According to r2SCAN, Ti4FeSi (space group P4/mcc) has a Ti 3d contribution to N(EF) in states per eV per Ti atom of 0.75, a Fe 3d contribution to N(EF) in states per eV per Fe atom of 0.46 and a Si 3p contribution to N(EF) in states per eV per Si atom of 0.095.
At the r2SCAN with HSE06's shift level, a-Ge–Sb–Te (27 at.% Ge, 33 at.% Sb and 40 at.% Te) (remark: a learned potential made the glass; this method failed a lab check: Tauc gap, between like materials) shows a calculated Tauc band gap of 0.393 eV.
At the r2SCAN+rVV10 level, Cs3Eu2Cl9 (space group P-3m1) shows an average electron effective mass of 5.60 m₀.
At the rev-vdW-DF2 level, MoS3 (space group P4/ncc) shows a highest phonon frequency at q = 0 for the cell used in the calculation of 546.0 cm-1.
According to r2SCAN, Ni2Pt (space group P1) has a shortest Ni–Ni distance of 2.50 Å and a shortest Ni–Pt bond length of 2.51 Å.
According to SevenNet-0 (machine-learned potential), In2Ga5P5Sb2 (space group R3m) has an E_f of -0.24 eV atom⁻¹.
At the r2SCAN+rVV10 level, BaAu4Bi4 (space group P42/nmc) shows a real part of the dielectric constant at a wavelength of 633 nm of -2.3 and a dielectric loss factor ε″ at 633 nm wavelength of 29.
At the r2SCAN level, Sc6GeC2S3 (space group C2/m) shows a second-order elastic constant C44 of 96.2 GPa, a second-order elastic constant C55 of 76.9 GPa, a second-order elastic constant C66 of 71.4 GPa, a second-order elastic constant C15 of 5.2 GPa, a second-order elastic constant C25 of -0.4 GPa and a second-order elastic constant C35 of -1.2 GPa.
At the r2SCAN+U level, a (111)-oriented surface of BaLa2Cr2TiO9 (space group Cmmm) (terminated by O (out of LaCrO) over half a layer of O, BaTi (out of BaTiO) and 2 O, from the bulk band edges) shows a surface electron affinity χ of 2.20 eV.
At the r2SCAN+rVV10 level, Sr5TeSe4 (space group I4/m) shows an average self-force constant of Sr of 74 N/m, an average self-force constant of Te of 89 N/m and an average self-force constant of Se of 70 N/m.
According to r2SCAN + spin-orbit coupling, holes in CaB4O6F2 (space group P-1) (remark: The holes are so heavy that they may hop rather than move in bands, which the calculation assumes) has a maximum power factor per unit relaxation time (PF/τ) at 300 K of 8.6 ×10¹⁰ W/(m K² s), a maximum power factor per unit relaxation time (PF/τ) at 600 K of 6.9 ×10¹⁰ W/(m K² s) and a maximum power factor per unit relaxation time (PF/τ) at 900 K of 5.3 ×10¹⁰ W/(m K² s).
In the lab, Cu2ZnSiS4 (Pmn21) shows a band gap of 3.04 eV (orthorhombic, wurtzite-derived). According to HSE06+D3, wurtz-stannite Cu2ZnSiS4 has a calculated E_gap of 2.82 eV.
According to r2SCAN, Fe3Pt13 (space group Amm2) has an average Bader charge of Fe of 0.90 e and an average Bader charge of Pt of -0.21 e.
Experimentally, K3Ta2AsS11 (Cc) has an optical gap of 2.21 eV (powder, electronic absorption spectroscopy). At the r2SCAN0 level, K3Ta2AsS11 (space group Cc) (structure relaxed at the r²SCAN level) shows a calculated E_gap of 3.65 eV.
According to r2SCAN, Ta5Mn4Rh (space group P4/mmm) has a real part of the dielectric constant at a wavelength of 633 nm of 14 and a dielectric loss factor ε″ at 633 nm wavelength of 31.
According to r2SCAN + spin-orbit coupling, electrons in Li4(BH4)(NH2)3 (space group I213) has a thermopower at 600 K for a doping level of 1e+18 cm⁻³ of -523 uV/K, a thermopower at 600 K for a doping level of 1e+19 cm⁻³ of -327 uV/K, a thermopower at 600 K for a doping level of 1e+20 cm⁻³ of -147 uV/K and a thermopower at 600 K for a doping level of 1e+21 cm⁻³ of -27 uV/K.
According to TM, LaY2InO (space group P4/mmm) has an electronic density of states near the Fermi level (within about 0.4 eV) of 0.677 states/eV per atom.
According to PBEsol, the (110) surface of V2MoCr (space group Fm-3m) (12.6 Å film) has a γ_surf of 3.06 J/m^2.
At the r2SCAN+rVV10 level, MgCdPo2 (space group R3m) shows an atomic volume of 37.0 A^3/atom.
At the HSE06 + spin-orbit coupling level, electrons in AgV3O8 (space group P21/m) shows a thermopower at 300 K for a doping level of 1e+18 cm⁻³ of -686 uV/K, a thermopower at 300 K for a doping level of 1e+19 cm⁻³ of -488 uV/K, a thermopower at 300 K for a doping level of 1e+20 cm⁻³ of -290 uV/K and a thermopower at 300 K for a doping level of 1e+21 cm⁻³ of -102 uV/K.
At the HSE06 level, Ru4Si3Ge (space group R3) (uniaxial strain ε = -2.4% along [1-100]) shows a calculated E_gap of 0.61 eV.
According to PBEsol, neutral Va_P (site 1 of 3) in TaNb7As3P5 (space group C2) (periodic cell with 32 atoms) has a calculated energy of the lowest unoccupied state relative to the highest occupied state of 0.000 eV.
At the r2SCAN + spin-orbit coupling level, HfZr2Pd4As4 (space group Pm) (remark: The undoped crystal's own electrons and holes change the coefficient by 10 μV/K or more up to 10²⁰ per cm³ at 300 K, up to 10²¹ at 600 K and up to 10²¹ at 900 K, and the second set's often at heavier doping and lower temperature too. Those values, of which some even have their sign reversed, hang on the overlap, and on giving electrons and holes the same relaxation time. r2SCAN can close a real gap. HSE06 gives these bands no gap) shows an electrical conductivity per relaxation time σ/τ of the undoped material in its most conductive direction at 300 K of 24 ×10¹⁸ per Ω m s, an electrical conductivity per relaxation time σ/τ of the undoped material in its most conductive direction at 600 K of 26 ×10¹⁸ per Ω m s, an electrical conductivity per relaxation time σ/τ of the undoped material in its most conductive direction at 900 K of 30 ×10¹⁸ per Ω m s, a σ/τ (no doping, second principal direction, T = 300 K) of 21 ×10¹⁸ per Ω m s, a σ/τ (no doping, second principal direction, T = 600 K) of 23 ×10¹⁸ per Ω m s and a σ/τ (no doping, second principal direction, T = 900 K) of 26 ×10¹⁸ per Ω m s.
According to r2SCAN, Zr3CoAl3Ge2 (space group P-62m) has a mean ε2 over 800–2500 nm (interband only, no Drude term) of 25.